Calculated properties

With PBE, we obtain for tetragonal Pu₂RuAg (No. 123) a cell volume V of 173.7 Å³, a number of formula units Z of 2 and a volume per atom of 21.71 Å³.
With r²SCAN+U, we obtain for tetragonal RuWO₄ (No. 109) a cell volume V (24 atoms) of 262.6 Å³.
With r²SCAN+rVV10, we obtain for orthorhombic FeTaTe₄ (No. 31) a cell volume V of 616.3 Å³ and a number of formula units Z of 4.
Calculations on Cd4MgSe2Te3 (Imm2) with r²SCAN0 yield a cell volume V of 637.5 Å³ and a number of formula units Z of 2.